First-principles data

## C15 HfMo2
GGA-PBEsol results
volume of the unit cell: 420.7 Å³
number of formula units Z: 8

## zirconium monogermanide (C2/c)
GGA-PBEsol results
volume of the unit cell (Z = 4): 146.5 Å³

## Zr3Pt4Si4 (Immm)
PET-OMat-S (machine-learned potential) results
volume of the unit cell (Z = 2): 361.9 Å³

## Al2O2Se (I4/mmm)
RPBE results
volume of the unit cell (10 atoms): 129.2 Å³

## pyrite-type palladium diselenide
GGA-PBE results
volume of the unit cell: 246.3 Å³
number of formula units Z: 4

## NaZnP (P4/nmm)
GGA-PBEsol results
volume of the unit cell: 110.0 Å³
number of formula units Z: 2
volume per atom: 18.33 Å³

## full-Heusler TiCo2Sn
r²SCAN results
volume of the unit cell: 222.5 Å³
number of formula units Z: 4
volume per atom: 13.91 Å³

## In2GaAlAs4 (I-4)
HSE results
volume of the unit cell (16 atoms): 408.0 Å³

## zinc-blende SiGe
r²SCAN results
volume of the unit cell: 170.4 Å³
number of formula units Z: 4
volume per atom: 21.30 Å³

## NiPd4Pt (C2/m)
r²SCAN results
volume of the unit cell: 173.8 Å³
number of formula units Z: 2

## Mn2P2O7 (P21/c)
r2SCAN+U results
volume of the unit cell (Z = 2): 251.9 Å³

## Nd2MgNiO6 (R-3)
r2SCAN+U results
volume of the unit cell (hexagonal axes, Z = 3): 332.4 Å³

## Ti2MoNi (P4/mmm)
PET-OMat-S (machine-learned potential) results
volume of the unit cell (Z = 1): 58.98 Å³

## Mg3HgF8 (C2/m)
WC results
volume of the unit cell: 298.5 Å³
number of formula units Z: 2

## A15 niobium-three-tin (Pm-3n)
SCAN results
volume of the unit cell (8 atoms): 148.3 Å³

## NbMoSe2Te2 (P-6m2)
PBE+D3(BJ) results
volume of the unit cell (Z = 1): 134.3 Å³
volume per atom: 22.39 Å³

## inverse perovskite Ba3PbO
r²SCAN results
volume of the unit cell: 165.4 Å³
number of atoms in the cell: 5

## Pb4As2S6ICl (Pmn21)
r2SCAN+rVV10 results
volume of the unit cell: 728.0 Å³
number of atoms in the cell: 28

## Sc3RhGa2 (P4/mmm)
mBEEF results
remark: doubtful: the cell isn't fully relaxed
volume of the unit cell (Z = 1): 108.1 Å³

## rock-salt silver monoiodide
PET-OMat-S (machine-learned potential) results
volume of the unit cell: 232.2 Å³
number of formula units Z: 4

## PtPd5 (C2/m)
r²SCAN results
volume of the unit cell (Z = 2): 180.2 Å³

## AgHgInTe3 (Cm)
MACE-MPA-0 (machine-learned potential) results
volume of the unit cell (Z = 2): 429.2 Å³

## U2SiGeO8 (I-4)
MACE-MPA-0 (machine-learned potential) results
volume of the unit cell: 285.8 Å³
number of formula units Z: 2

## Sr2NiCuSn4 (Amm2)
r²SCAN results
volume of the unit cell (16 atoms): 397.9 Å³

## CsAu5Ga9 (P6_3/mmc)
r²SCAN results
volume of the unit cell (Z = 2): 624.9 Å³

## MgNiH6 (P4_2/mmc)
r²SCAN results
volume of the unit cell (Z = 2): 123.5 Å³

## Li2V3F8 (F222)
r2SCAN+rVV10 results
volume of the unit cell (Z = 4): 606.8 Å³
volume per atom: 11.67 Å³

## BiSbSeTe2 (R3m)
SevenNet-l3i5+D3(BJ) (machine-learned potential) results
volume of the unit cell (hexagonal axes): 459.5 Å³
number of formula units Z: 3
volume per atom: 30.63 Å³

## C15 LaRh2
LDA results
volume of the unit cell (24 atoms): 424.8 Å³
volume per atom: 17.70 Å³

## Tl2SnTe (I-42d)
B1WC results
volume of the unit cell (16 atoms): 599.2 Å³

## orthorhombic ferrous disulfide
r2SCAN+rVV10 results
volume of the unit cell (6 atoms): 80.16 Å³

## HgZnTe2 (P3m1)
r²SCAN results
volume of the unit cell: 255.9 Å³
number of formula units Z: 2